DFT results

At the PBEsol with spin–orbit coupling level, Hf2V3Ni (R-3m) shows a phonon-limited resistivity at 300 K of 66.0 μΩ cm. According to DFT-r2SCAN, SrMg<sub>3</sub>Zn<sub>2</sub> (P6/mmm, No. 191) has an interband ε2 (0.5 eV) of 89, an interband ε2 (0.75 eV) of 47, an interband ε2 (1 eV) of 44, an interband ε2 (1.25 eV) of 33, an interband ε2 (1.5 eV) of 23 and an interband ε2 (2 eV) of 10. According to r²SCAN+rVV10, amorphous Hf78Mg22 oxide (remark: a learned potential made the glass; this method failed its lab check; its conductivities tend to be low) has a Allen-Feldman thermal conductivity (100 K) of 0.407 W/(m K), a Allen-Feldman thermal conductivity (150 K) of 0.572 W/(m K), a Allen-Feldman thermal conductivity (200 K) of 0.698 W/(m K), a Allen-Feldman thermal conductivity (250 K) of 0.790 W/(m K), a Allen-Feldman thermal conductivity (400 K) of 0.938 W/(m K) and a Allen-Feldman thermal conductivity (500 K) of 0.983 W/(m K). At the HSE06 with spin–orbit coupling level, free holes in LiNb<sub>3</sub>O<sub>8</sub> (lithium triniobate) (P2<sub>1</sub>/c, No. 14) shows a Seebeck coefficient at 600 K (doping 1e+18 per cm³) of 765 μV/K, a Seebeck coefficient at 600 K (doping 1e+19 per cm³) of 566 μV/K, a Seebeck coefficient at 600 K (doping 1e+20 per cm³) of 369 μV/K and a Seebeck coefficient at 600 K (doping 1e+21 per cm³) of 177 μV/K. At the r²SCAN with spin–orbit coupling level, SrYAgTe<sub>2</sub>Se (Cmcm, No. 63) (remark: The undoped crystal's own electrons and holes change the coefficient by 10 μV/K or more up to 10¹⁸ per cm³ at 900 K, and the second set's often at heavier doping and lower temperature too. Those values hang on the gap, and on giving electrons and holes the same relaxation time. r2SCAN usually makes a gap too narrow. HSE06 gives these bands a gap of 1.37 eV) shows a undoped Seebeck coefficient with scattering by density of states (900 K) of -59 μV/K. According to DFT-r2SCAN, ScAuZn3 (Imm2) has an electrons per atom (filled shells, Sc 3d) of 2.3, a band centre from the Fermi level (filled shells, Sc 3d) of -2.05 eV, an electrons per atom (filled shells, Au 5d) of 9.7, a band centre from the Fermi level (filled shells, Au 5d) of -5.34 eV, an electrons per atom (filled shells, Zn 3d) of 10 and a band centre from the Fermi level (filled shells, Zn 3d) of -7.74 eV. According to HSE06+BSE, molybdenum trioxide-II has a binding energy of the lowest direct exciton of 1.103 eV, an energy of the lowest bright exciton of 2.996 eV and a refractive index at 589 nm with excitons of 2.489. Experimentally, MoO3 (Pnma) has a refractive index of 2.3. At the N12 level, Pb<sub>3</sub>SnS<sub>4</sub> (C2/c, No. 15) (uniaxial ε_[001] = -1.5%, ε<sub>⊥</sub> = 0) shows an energy relative to the unstrained cell of 2.464 meV/atom and a uniaxial stress, positive in tension of -1.507 GPa. At the r²SCAN with HSE06 band edges level, a gallium antisite on the silver site (Ga<sub>Ag</sub>) in AgGaGeS<sub>4</sub> (AGGS) (I-4, No. 82) (growth conditions most conducive to defect formation) (remark: further charges may be stable) shows a formation energy with Fermi level at valence band top (charge +2) of -1.45 eV, a formation energy with Fermi level at valence band top (charge +1) of 0.25 eV and a formation energy with Fermi level at valence band top (charge 0) of 2.05 eV. According to DFT-HSE06, Li<sub>4</sub>AgAu<sub>3</sub>Se<sub>4</sub> (C2/m, No. 12) (at the lattice parameters of Li<sub>4</sub>AgAu<sub>3</sub>S<sub>4</sub>) has a calculated band gap of 1.91 eV. At the r²SCAN with spin–orbit coupling level, MnAuSe<sub>2</sub> (R-3m, No. 166) shows an orbital moments (spins along c, Mn) of 0.035 μB and an orbital moments (spins along a, Se) of 0.004 μB. According to DFT-r2SCAN, KTlGeO<sub>4</sub> (P2<sub>1</sub>/m, No. 11) has a hole mass (along b) of 1.0 m_e and a hole mass (at 3° from a) of 13 m_e. At the DFT-r2SCAN level, MnPt4Zn5 (Pmma) shows a log moment slope with log volume of 0.70 and a hydrostatic bulk modulus of 161 GPa. At the r²SCAN with spin–orbit coupling level, free holes in Ba<sub>2</sub>PdTiO<sub>6</sub> (Fm-3m, No. 225) (remark: The undoped crystal's own electrons and holes change the coefficient by 10 μV/K or more up to 10¹⁹ per cm³ at 600 K and up to 10²⁰ at 900 K, and the second set's often at heavier doping and lower temperature too. Those values, of which some even have their sign reversed, hang on the gap, and on giving electrons and holes the same relaxation time. r2SCAN usually makes a gap too narrow. HSE06 gives these bands a gap of 2.05 eV) shows a Seebeck coefficient at 900 K (doping 1e+18 per cm³) of -416 μV/K, a Seebeck coefficient at 900 K (doping 1e+19 per cm³) of -205 μV/K, a Seebeck coefficient at 900 K (doping 1e+20 per cm³) of 447 μV/K and a Seebeck coefficient at 900 K (doping 1e+21 per cm³) of 293 μV/K. According to DFT-r2SCAN, a random alloy of Mo0.5Mn0.5B (Cmcm) has a mean sizes of spin moments in atomic spheres (Mn) of 2.70 μB. At the r²SCAN+U ΔSCF, scaled to measurement level, LaLuI<sub>6</sub> (R3, No. 146) shows an estimated energy of Ce³⁺'s lowest 4f-5d absorption of 3.14 eV. At the DFT-HSE06 level, matlockite-type SrClF (P4/nmm) shows a calculated band gap of 7.34 eV. At the DFT-r2SCAN level, Ni<sub>3</sub>H<sub>2</sub>Se (P4/nmm, No. 129) shows a density of 6.90 g/cm³, a cohesive energy of 3.64 eV/atom and a states at Fermi level of 0.647 per eV per atom. At the DFT-r2SCAN level, the (10-17) surface of ZnNi(BO3)2 (R-3) (no spin) shows a surface energy of 1.28 J/m². According to r²SCAN+rVV10, NbS<sub>2</sub>Br<sub>2</sub> (C2/m, No. 12) (for T = 600 K) has a lattice thermal conductivity within one 100 nm grain (a) of 2.1 W/(m K), a lattice thermal conductivity within one 100 nm grain (b) of 2.9 W/(m K) and a lattice thermal conductivity within one 100 nm grain (c) of 0.62 W/(m K). According to DFT-r2SCAN, Ti3Mo3Ge2Si (P-62m) (+2% uniaxial strain along [0001]) has a volume of 15.5 Å³ per atom. According to DFT-r2SCAN, La<sub>3</sub>Ir<sub>2</sub>Sn<sub>4</sub> (C2/m, No. 12) (remark: metallic, and in good metals electrons carry most of the heat) has a bulk over shear modulus of 2.17, a longitudinal sound speed of 3.75 km/s, a transverse sound speed of 2.00 km/s, a mean sound speed of 2.24 km/s, a Debye temperature of 224 K and a minimum lattice thermal conductivity of 0.49 W/(m K). According to DFT-r2SCAN, Hf3TiZn4 (P4/mmm) has a resistivity times mean free path along worst axis of 46.3 ×10⁻¹⁶ Ω m². According to r²SCAN+rVV10 with HSE06 band edges, W on Nb's site in LiNbCl6 (R-3) (in the growth that favours it most) (remark: The perfect crystal gains by a distortion that a defect or a carrier set off in another calculation, so it is probably unstable at 0 K, and these numbers are for the undistorted form) has a formation energy with Fermi level at valence band top (charge +1) of -2.02 eV, a formation energy with Fermi level at valence band top (charge 0) of 0.07 eV and a formation energy with Fermi level at valence band top (charge -1) of 2.91 eV.